compound & symmetry & case & functional & remark & result & measured \\
\hline
monoclinic Ba$_4$CmIr$_3$O$_{12}$ & #12 & - & DFT-HSE06 & - & calculated electronic band gap 0.72 eV & - \\
VPd4Cu & Pmmm & - & DFT-r2SCAN & - & formation energy per atom -0.19 eV/atom & - \\
Cs2LiNbS4 & P-1 & - & r²SCAN+rVV10 and r²SCAN & - & electron Fröhlich parameter α$_e$ 4.91; electron polaron binding energy E$_p$ 110 meV; Fröhlich α (holes) 4.41; polaron binding energy E$_p$ (holes) 101 meV; average LO phonon energy 21 meV & - \\
tetragonal AgCd$_2$InS$_4$ & #121 & - & r²SCAN+rVV10 with HSE06 band edges & - & p-type doping limit above the VBM 0.67 eV; n-type Fermi-level limit below the conduction band edge 0.25 eV & - \\
monoclinic Ba$_3$SrIr & #9 & - & r²SCAN+rVV10 & - & logarithmic volume derivative of the magnetic moment -1.00; bulk modulus −V(∂P/∂V) 11.2 GPa & - \\
monoclinic Pt$_3$GeSe$_4$Te$_4$ & #8 & - & optB88-vdW & doubtful: it includes the strain energy of another functional's geometry & enthalpy of mixing ΔH$_{mix}$ from the P21/m end members PtSeTe and GeSeTe -2.633 meV per atom & - \\
triclinic KNpSn$_2$Cl$_8$ & #2 & - & r²SCAN+rVV10 & - & calculated electronic band gap 1.89 eV & - \\
cubic GaVO$_4$ & #227 & - & DFT-HSE06 & - & formation energy per atom -2.07 eV/atom & - \\
hexagonal C$_9$H$_9$BN$_6$O$_3$ & #176 & - & r²SCAN+rVV10 & - & modulus of elasticity in shear 5.0 GPa; Young's modulus (Y) 13.7 GPa; transverse contraction ratio 0.36; crystal density 1.62 g cm⁻³; bulk modulus −V(∂P/∂V) 15.2 GPa; universal elastic anisotropy (A$_U$) 27 & - \\
trigonal YIn$_2$S$_3$ & #164 & lattice fixed to that of YSc$_2$S$_3$ & DFT-PBEsol & - & lowest ω$_{opt}$(Γ) (< 0 if imaginary) 108.0 cm⁻¹ & - \\
rhombohedral MnFe$_2$Sb$_2$(PO$_4$)$_6$ & #148 & - & r²SCAN+U & - & magnitude of the Mn spin magnetic moment with spin-orbit coupling 4.43 Bohr magnetons; magnitude of the Fe spin magnetic moment with spin-orbit coupling 4.04 Bohr magnetons; net μ$_{spin}$ (SOC) 5.00 μB per formula unit & - \\
Ca3In2Ge3O12 & Ia-3d & - & DFT-r2SCAN & - & average QTAIM charge of Ca 1.63 e; average QTAIM charge of In 2.02 e; average QTAIM charge of Ge 2.43 e; average QTAIM charge of O -1.35 e & - \\
trigonal Co$_5$Al$_3$ & #156 & - & DFT-HSE06 & doubtful & volume 12.9 Å³/atom & - \\
Ca3CoScO6 & R-3c & - & r²SCAN+U & - & frequency of the strongest IR mode 372 cm⁻¹; maximum IR mode intensity 2129 km/mol; total IR intensity 7711 km/mol; highest longitudinal-optic (LO) polar mode frequency 674 cm⁻¹ & - \\
La2Se2S & Cmc21 & - & r²SCAN+rVV10 & - & hole eff. mass (b direction) 0.35 m₀; hole effective mass along the a axis 1.4 m₀; c-axis hole effective mass 2.4 m₀ & - \\
Zr5Al2C3 & R-3m & - & DFT-r2SCAN & - & Zr 4d partial density of states at the Fermi level per eV per Zr atom 0.40; Al 3p partial density of states at the Fermi level per eV per Al atom 0.17; C 2p partial density of states at the Fermi level per eV per C atom 0.040 & - \\
hexagonal Cs$_4$Li$_2$BiSb & #187 & - & r²SCAN+rVV10 shifted to the HSE06 gap & - & calculated energy difference ΔE (absorption onset minus band gap) 0.27 eV; direct optical absorption onset E$_{onset}$ at 10 μm⁻¹ 1.79 eV; coefficient of direct absorption for 589 nm light 27 per μm; limiting efficiency of a 0.5-micrometre-thick solar cell based on the direct absorption spectrum 25.6 % & - \\
tetragonal BeZn$_2$CdS$_4$ & #111 & - & SevenNet-0 (machine-learned potential) & - & K$_0$ 71 GPa & - \\
half-Heusler TiNiSn & - & - & HSE06+SOC & - & intrinsic carrier concentration n$_i$ at T = 300 K 8.7e+14 per cm³; intrinsic carrier concentration n$_i$ at T = 600 K 7.8e+17 per cm³; intrinsic carrier concentration n$_i$ at T = 900 K 9.8e+18 per cm³ & - \\
BaGd2ZnO5 & Pnma & at 600 K & DFT-r2SCAN & - & median mean free path of heat-carrying phonons 15 nm; κ-weighted median phonon speed 2.5 km s⁻¹; median phonon lifetime (heat-carrying modes) 5.0 ps & - \\
cubic Dy$_3$Ni$_6$Si$_2$ & #229 & - & DFT-r2SCAN & - & modulus of elasticity in shear 74.8 GPa; Young's modulus (Y) 188 GPa; transverse contraction ratio 0.26; crystal density 9.04 g cm⁻³; bulk modulus −V(∂P/∂V) 130 GPa; universal elastic anisotropy (A$_U$) 0.21 & - \\
triclinic C$_8$H$_7$BrO$_2$Ru & #2 & - & r²SCAN+rVV10 & - & 4d-projected electron count per Ru site in the occupied bands 6.8; occupied Ru 4d band center relative to the valence band maximum -2.65 eV; 1s-projected electron count per H site in the occupied bands 0.6; occupied H 1s band center relative to the valence band maximum -5.83 eV; 2p-projected electron count per C site in the occupied bands 2.7; occupied C 2p band center relative to the valence band maximum -5.26 eV & - \\
TiMnSn & P63/mmc & - & r²SCAN+SOC & - & m$_L$(Ti) with spins along the c direction -0.019 Bohr magnetons & - \\
tetragonal Cu$_2$MgTiS$_4$ & #121 & - & DFT-r2SCAN & - & magnitude of C$_Q$(Mg) 2.34 MHz; highest ν$_{NQR}$(Mg) 0.703 MHz; electric field gradient V$_{zz}$ at Ti -0.183 ×10²¹ V/m²; η$_Q$(Ti) 0.00; magnitude of C$_Q$(Ti) 1.09 MHz; highest ν$_{NQR}$(Ti) 0.234 MHz & - \\
YSc2N3 & P-3m1 & interstitial Y & DFT-HSE06 & further charges may be stable & (3+/2+) CTL above the VBM 0.91 eV; (3+/2+) CTL below the CBM 0.00 eV; (2+/+) CTL above the VBM 0.91 eV; (2+/+) CTL below the CBM 0.00 eV; (+/0) CTL above the VBM 0.91 eV; donor ionization energy (+/0) 0.00 eV & - \\
monoclinic InGa$_3$Al$_2$N$_6$ & #5 & (100)-oriented surface, film thickness 4.8 Å & HISS+SOC & - & surface EA 3.68 eV & - \\
tetragonal CuTi$_4$InSe$_8$ & #119 & neutral antisite indium on the titanium sublattice, simulation box of 28 atoms & WC & - & electronic density of states near the Fermi level (within about 0.4 eV) 0.487 states/eV per atom; DOS spin polarization near E$_F$ 48.95 %; M$_{tot}$ per cell 5.397 Bohr magnetons; largest local magnetic moment (spin contribution) 0.790 Bohr magnetons & - \\
monoclinic Ca$_2$P$_2$Se$_6$ & #14 & - & DD-r²SCANH with spin-orbit coupling & - & DD-r²SCANH E$_g$(min. direct) − E$_g$(fundamental) 0.03 eV & - \\
ilmenite-type LiNbO$_3$ & - & +1% biaxial strain parallel to (0001), zero out-of-plane strain & DFT-r2SCAN & - & static dielectric constant ε$_0$ 23.8 & unstrained LiNbO3 (R3c): static permittivity = 28 (single crystal, 298 K, component along modulating field) \\
tetragonal Rh$_{14}$CuAl & #123 & neutral antisite aluminum on the rhodium sublattice (site 4 of 5), simulation box of 32 atoms & r²SCAN+SOC & - & electronic density of states near the Fermi level (within about 0.4 eV) 1.162 states/eV per atom & - \\
triclinic Li$_7$Sr$_8$Mg$_3$Ga$_8$Al$_{14}$N$_{31}$ & #1 & - & DFT-r2SCAN & - & volume 12.1 Å³/atom & - \\
hexagonal La$_5$Sb$_3$Br & #193 & (10$\bar{1}$1)-oriented surface, outermost layer Br, subsurface La & r²SCAN+rVV10 & - & WF 3.04 eV & - \\